Calculated properties

compound  space group  case  functional  remark  result
TaB2 (10-12) [P6/mmm]/CaO (100) [Fm-3m] interface  -  -  r²SCAN+rVV10 with HSE06 band edges  this method failed a lab check: a barrier's change between two metals on one substrate  electron Schottky barrier 1.16 eV; hole Schottky barrier 4.15 eV
Ra2MnZn2As2O2  I4/mmm  -  r2SCAN  -  net magnetization 0.00 μB/atom
Ba2InSn3  Fmmm  -  r2SCAN  -  Bader volume averaged over Ba sites 31.1 Å^3; Bader volume averaged over In sites 34.6 Å^3; Bader volume averaged over Sn sites 39.5 Å^3
WRu3  P6_3/mmc  -  PBEsol + spin-orbit coupling  -  a-axis plasma energy 4.7 eV; c-axis plasma frequency 6.7 eV
Cu6AgAu6  I4/mmm  (107) surface  r2SCAN  -  electron work function 4.75 eV
interface of AgNbO3 with CaSnO3, strained to GdScO3 (001)  -  -  a dielectric-dependent hybrid + spin-orbit coupling  -  valence band offset (AgNbO3 relative to CaSnO3) 1.54 eV; calculated band gap of AgNbO3 2.27 eV; calculated band gap of CaSnO3 4.95 eV
Zr2ZnN  Cmcm  -  r2SCAN  -  bulk modulus K 150 GPa
MgHgTe2  R3m  -  HSE06 + spin-orbit coupling  -  intrinsic Seebeck coefficient at 600 K -418 uV/K; intrinsic Seebeck coefficient at 900 K -291 uV/K